Simulation summary

BaSrCoN2 in No. 12 by Boltzmann equation in r²SCAN (remark: without scattering by spins) → ratio of largest to smallest principal lattice thermal conductivity at 300 K from the phonon Boltzmann equation at the r²SCAN level 1.42, r2SCAN BTE phonon thermal conductivity κph in the direction of poorest heat conduction at 300 K 1.90 W/(m·K), r2SCAN BTE lattice thermal conductivity at 300 K, averaged over x, y and z 2.27 W/(m·K)
potassium hexachloromanganate(II) (K4MnCl6) in No. 167 by Boltzmann equation in r²SCAN (remark: without scattering by spins) → ratio of largest to smallest principal lattice thermal conductivity at 300 K from the phonon Boltzmann equation at the r²SCAN level 1.35, r2SCAN BTE phonon thermal conductivity κph in the direction of poorest heat conduction at 300 K 0.56 W/(m·K), κl,avg at T = 300 K (r²SCAN) 0.63 W/(m·K)
GdSnTe in No. 129 by Boltzmann equation in r²SCAN+rVV10 (remark: without scattering by electrons or spins; metallic, and in good metals electrons carry most of the heat; the lattice part leaves out scattering by electrons, so may be too high) → ratio of largest to smallest principal lattice thermal conductivity at 300 K from the phonon Boltzmann equation at the r²SCAN level 2.22, r2SCAN BTE phonon thermal conductivity κph in the direction of poorest heat conduction at 300 K 2.77 W/(m·K), average κ_lat (r2SCAN+vdW, 300 K) 5.02 W/(m·K)
Al2BiSb in I-42d by Boltzmann equation in r²SCAN+rVV10 → ratio of largest to smallest principal lattice thermal conductivity at 300 K from the phonon Boltzmann equation at the r²SCAN level 1.13, r2SCAN BTE phonon thermal conductivity κph in the direction of poorest heat conduction at 300 K 16.86 W/(m·K), r2SCAN+vdW average phonon linewidth-to-frequency ratio at 300 K 0.3 %, r2SCAN BTE lattice thermal conductivity at 300 K, averaged over x, y and z 18.29 W/(m·K)